Calculated properties

Crystal & Space group & Case & measured & Theory & Remark & Result \\
\hline
K₂LaPaSe₄ & P2/m, #10 & - & - & r2SCAN+rVV10 & - & magnetization 0.094 T; P(EF) 79 % \\
Y₈Cu₇MgO₂₀ & P1, #1 & - & - & DFT (r2SCAN) & - & a-axis electron effective mass 13 mₑ \\
C13H18ClNO2S & P-1 & - & - & r2SCAN+rVV10 & - & calculated energy band gap 4.28 eV \\
C₃₂H₃₆Br₂N₄ & P-1, #2 & - & - & r2SCAN+rVV10 & - & convex hull distance ΔE_hull 172 meV per atom; cohesive energy 4.83 eV/atom; density ρ 1.61 g cm⁻³ \\
AlSiP₃ & Pnma, #62 & (1 0 0) surface plane, 11.7 Å thick & - & PBEsol+D3(BJ) & doubtful: the cells may differ in a second way, such as a distortion that only some of them made, so their differences needn't come from the stated change & CBM depth below vacuum 4.99 eV \\
Ca3PbF2 & Cmcm & - & - & DFT (r2SCAN) & - & m*_DOS (electrons) 0.95 mₑ; NC (300 K) 2.3e+19 cm^-3; energy difference between the first and second conduction bands 0.00 eV; effective mass (holes) 1.5 mₑ; hole density-of-states effective mass 3.9 mₑ; effective valence band density of states (300 K) 1.9e+20 cm^-3 \\
Cu2C5NH4SBr & Pc & - & - & hybrid DFT (HSE06) & - & calculated minimum direct band gap 3.06 eV; calculated band gap including spin-orbit coupling 2.61 eV \\
Mg₂NiRh & P4/mmm, #123 & - & - & DFT (r2SCAN) & - & ε2^inter(0.5 eV) 54; ε2^inter(0.75 eV) 36; ε2^inter(1 eV) 31; ε2^inter(1.25 eV) 27; ε2^inter(1.5 eV) 24; ε2^inter(2 eV) 16 \\
MoRe₄C₃ & P-6m2, #187 & (10-13) surface plane & - & DFT (r2SCAN) & - & γ_surf 3.85 J/m^2 \\
HfMo2O8 & P-31c & interstitial Mo & - & r2SCAN+rVV10 with HSE06 band edges & - & zero-phonon line (ZPL) for electron capture at q = +4 2.67 eV; Franck-Condon shift dFC for capture of an electron by a center of charge +4 0.63 eV; average phonon energy for electron capture in charge state +4 78 meV; HR factor S, lower limit (e⁻ capture, charge state +4) 8.0; luminescence band maximum for radiative capture of an electron by the defect with charge +4 2.04 eV \\
CdTlSbTe & R3m & - & - & DFT-PBEsol & without LO-TO splitting & top zone-centre optical mode 150 1/cm \\
BaMnSnF₆ & P3, #143 & - & - & r2SCAN+U & - & specific heat at constant volume at 298 K 0.481 kJ/(kg K) \\
ScPdAl₄ & Cmcm, #63 & - & - & DFT (r2SCAN) & - & nearest-neighbour bond length d(Pd–Al) 2.44 angstrom; dNN(Al–Al) 2.67 angstrom; nearest-neighbour bond length d(Sc–Al) 2.85 angstrom \\
UHSe & P-6m2, #187 & - & - & DFT (r2SCAN) & - & U spin moment magnitude (with SOC) 2.12 Bohr magnetons; spin contribution to the total magnetic moment with SOC 2.86 μB per formula unit \\
Nb₂CoAu & P4/mmm, #123 & - & - & DFT (r2SCAN) & - & ε2^inter(0.5 eV) 67; ε2^inter(0.75 eV) 49; ε2^inter(1 eV) 41; ε2^inter(1.25 eV) 35; ε2^inter(1.5 eV) 31; ε2^inter(2 eV) 25 \\
P4/nmm PaAs2(001) on I4/mmm Ba2PbO4(001) & - & - & - & r2SCAN+rVV10 with HSE06 band edges & this method failed a lab check: a barrier's change between two metals on one substrate & barrier height ΦBn 0.28 eV; barrier height ΦBp 2.13 eV \\
C₁₁H₁₁N₃O & P2₁, #4 & - & - & r2SCAN+rVV10 & - & electron effective mass me* along the b direction 7.7 mₑ; effective mass of electrons at an angle of 19° to [101] 13 mₑ \\
Sr₂CaN & Immm, #71 & - & - & r2SCAN+rVV10 & - & Drude plasma frequency 2.60 eV; RMS Fermi velocity 3.92 ×10⁵ m/s; ρ0λ product 30.5 ×10⁻¹⁶ Ω m²; smallest intraband plasma frequency 2.43 eV; maximum plasma frequency 2.71 eV; ρ × λ (best axis) 28.7 ×10⁻¹⁶ Ω m² \\
Pca21 ZrO2(110) on Fdd2 Ag2O3(010) & - & - & - & r2SCAN+rVV10 with HSE06 band edges & - & Ev(ZrO₂) - Ev(Ag₂O₃) -0.374 eV; Ec(ZrO₂) - Ec(Ag₂O₃) 3.43 eV \\
Fr₃IrF₆ & C2/m, #12 & - & - & DFT (r2SCAN) & - & convex hull distance ΔE_hull 11 meV per atom; density ρ 7.11 g cm⁻³; spin-orbit-corrected formation energy per atom -2.458 eV/atom \\
Cu₂Au₇ & P-62m, #189 & - & - & DFT (r2SCAN) & - & ε2^inter(0.5 eV) 101; ε2^inter(0.75 eV) 54; ε2^inter(1 eV) 19; ε2^inter(1.25 eV) 8.9; ε2^inter(1.5 eV) 5.4; ε2^inter(2 eV) 7.8 \\
K₃AcSb₂O₆ & P-3m1, #164 & - & - & DFT (r2SCAN) & - & mean atoms-in-molecules (AIM) basin volume for K 20.7 Å^3; mean atoms-in-molecules (AIM) basin volume for Ac 21.5 Å^3; mean atoms-in-molecules (AIM) basin volume for Sb 27.5 Å^3; mean atoms-in-molecules (AIM) basin volume for O 18.5 Å^3 \\
AgZnNbO₄ & I-4, #82 & biaxial ε∥ = -1.5%, (001) plane & - & DFT (r2SCAN) & - & total energy per atom referenced to zero strain 0.866 meV per atom; average of the two in-plane principal stresses (tension taken as positive) -0.473 GPa \\
CePdCuGe₂ & I-4m2, #119 & - & - & DFT (r2SCAN) & - & magnitude of CQ(Cu) 0.228 MHz; position of the highest-frequency peak in the copper NQR spectrum 0.114 MHz; electric field gradient Vzz at Ge 6.40 ×10²¹ V/m²; EFG asymmetry (Ge) 0.21; magnitude of CQ(Ge) 30.3 MHz; position of the highest-frequency peak in the germanium NQR spectrum 5.04 MHz \\
AgSn2TeS3 & R-3m & holes & - & HSE06 with spin–orbit coupling & - & maximum PF/τ at 300 K 16 ×10¹⁰ W/(m K² s); maximum PF/τ at 600 K 29 ×10¹⁰ W/(m K² s); maximum PF/τ at 900 K 35 ×10¹⁰ W/(m K² s) \\
K3NpO2F5 & I41/amd & - & - & DFT (r2SCAN) & - & nearest-neighbour bond length d(Np–O) 1.80 angstrom; nearest-neighbour bond length d(Np–F) 2.23 angstrom; nearest-neighbour bond length d(K–F) 2.49 angstrom \\
K₂U₂PuSe₆ & C2/m, #12 & - & - & r2SCAN+rVV10 & - & potassium 3p occupation number per atom 6.0; K 3p-band center vs. VBM (occupied states) -14.57 eV; uranium 6d occupation number per atom 2.2; uranium 5f occupation number per atom 3.0; U 5f-band center vs. VBM (occupied states) -0.69 eV; plutonium 6d occupation number per atom 2.0 \\
AlSiAsSe & P3m1, #156 & - & - & r2SCAN+rVV10 & - & maximum phonon frequency 503 1/cm; maximum ωLO(Γ) 503 1/cm; mean vibrational frequency 237 1/cm; Debye temperature ΘD based on the mean phonon frequency ⟨ω⟩ 455 K; largest gap in the vibrational density of states (VDOS) 92 1/cm; zero-point energy 44.1 meV per atom \\
Ba13O12 & Immm & - & - & r2SCAN, for the best-conducting or the mean polarisation & - & photon energy at which the imaginary part of the interband dielectric function reaches 1 (highest-conductivity polarization or polarization average) 1.30 eV; lowest plasmon energy (best-conducting or mean polarization) 1.15 eV \\
Sn₂BiSb₂ & R-3m, #166 & - & - & r2SCAN+rVV10 & - & N_5s(EF) of Sn in states/(eV·Sn atom) 0.063; N_5p(EF) of Sn in states/(eV·Sn atom) 0.44; N_6s(EF) of Bi in states/(eV·Bi atom) 0.017; N_6p(EF) of Bi in states/(eV·Bi atom) 0.61; N_5s(EF) of Sb in states/(eV·Sb atom) 0.063; N_5p(EF) of Sb in states/(eV·Sb atom) 0.23 \\
film of CaCd₂As₂(0001) on Li₃As(0001) & - & - & - & r2SCAN+rVV10 & - & W_sep 1.28 J/m^2; shortest interatomic distance across the interface 2.52 angstrom; interface dipole 1.94 eV \\
wurtzite BAs & P63mc & - & BAs (zincblende, F-43m): band gap = 1.82 eV & DD-r2SCANH & - & calculated energy band gap 1.85 eV \\